Calculated properties

WC run on GeNaSb in P3m1, no. 156 finished: volume of the conventional unit cell (Z = 1) = 83.64 Å³, volume per atom = 27.88 Å³
PBEsol run on CPb2Si11 in Imm2, no. 44 finished: unit-cell volume (28 atoms) = 574.2 Å³
PBE run on L12 Au3Pt in Pm-3m, no. 221 finished: unit cell volume = 69.20 Å³, number of atoms in the cell = 4
optPBE-vdW run on CaCu2S4Si in I-42m, no. 121 finished: unit-cell volume (16 atoms) = 324.1 Å³
r2SCAN+rVV10 run on Al2As4Ba2Mg in C2/m, no. 12 finished: unit cell volume = 456.9 Å³, number of formula units Z = 2
r2SCAN+rVV10 run on Ag3AuBr4 in Pm-3m, no. 221 finished: unit-cell volume = 187.7 Å³, number of formula units Z = 1, volume per atom = 23.46 Å³
HSE06 run on Al2In2PSb3 in R3m, no. 160 finished: volume of the unit cell (hexagonal axes, 24 atoms) = 712.3 Å³
r2SCAN+D3(BJ)-ATM run on As3In5PSb in R3m, no. 160 finished: cell volume V (hexagonal axes) = 866.6 Å³, number of atoms in the cell = 30
r2SCAN run on Mn4MoRu3 in P-6m2, no. 187 finished: cell volume = 111.5 Å³, number of atoms in the cell = 8
PBE+D3(BJ) run on lutetium monotelluride in P63/mmc, no. 194 finished: unit cell volume = 106.3 Å³, number of atoms in the cell = 4
r2SCAN run on AgAlCaZn2 in Imm2, no. 44 finished: volume of the unit cell (Z = 2) = 195.8 Å³
PBE+D3(BJ) run on GaInSeTe in R3m, no. 160 finished: cell volume V (hexagonal axes) = 352.5 Å³, number of formula units Z = 3
LDA run on Mo2S3Te in P3m1, no. 156 finished: volume of the conventional unit cell = 111.4 Å³, number of formula units Z = 1
PET-OMat-S (machine-learned potential) run on Ba2LaNi3O7 in Pmmm finished: unit cell volume (13 atoms) = 186.5 Å³, volume per atom = 14.35 Å³
PBE run on LaFeO3 in Pm-3m finished: volume of the conventional unit cell = 57.86 Å³, number of formula units Z = 1, volume per atom = 11.57 Å³
r2SCAN+rVV10 run on Mg3Se2Te in Cc, no. 9 finished: volume of the conventional unit cell = 679.0 Å³, number of formula units Z = 4
PBEsol run on C2Ge2Si3Zr in R3m, no. 160 finished: unit cell volume (hexagonal axes, 24 atoms) = 356.4 Å³
Tersoff (force field) run on SiO2 in I-42d finished: cell volume V = 191.3 Å³, number of atoms in the cell = 12, volume per atom = 15.94 Å³
r2SCAN run on Cd2Mg3S6Zn in P3m1, no. 156 finished: unit-cell volume (12 atoms) = 276.1 Å³
r2SCAN+rVV10 run on BaPtRbSr in P3m1, no. 156 finished: volume of the conventional unit cell (4 atoms) = 202.6 Å³
r2SCAN run on bismuth manganese trioxide in Pnma, no. 62 finished: unit cell volume (20 atoms) = 237.4 Å³
SevenNet-0 (machine-learned potential) run on AlGaP2 in R3m, no. 160 finished: unit-cell volume (hexagonal axes) = 250.4 Å³, number of formula units Z = 3, volume per atom = 20.87 Å³
r2SCAN+SOC run on Cu2NbSi4Zr in P4mm, no. 99 finished: conventional cell volume = 117.6 Å³, number of atoms in the cell = 8, volume per atom = 14.70 Å³
r2SCAN run on La4NiPt3Si4 in C2 finished: cell volume (Z = 2) = 522.7 Å³